compound & symmetry & case & theory & (0001) out-of-plane strain [%] \\
\hline
LaAuO2 & R-3m & +1.5% biaxial strain in the (0001) plane & HSE06 & -1.072 \\
YSc$_{2}$In$_{2}$N$_{5}$ & No. 166 & biaxially strained by -2.25% in the (0001) plane & r²SCAN & 1.198 \\
CaCdPH & No. 186 & biaxially strained by +1% in the (0001) plane & HSE06 & -0.841 \\
LiVSe$_{2}$ & No. 160 & biaxially strained by -0.75% in the (0001) plane & HSE06 & 0.387 \\
MoP & No. 187 & biaxially strained by +1% in the (0001) plane & r²SCAN & -0.575 \\